When the P4/nmm WO3(001)/I-43d Bi4Ge3O12(100) heterojunction is calculated with r2SCAN+rVV10 with HSE06 band edges, the valence offset (film less substrate) is -1.35 eV.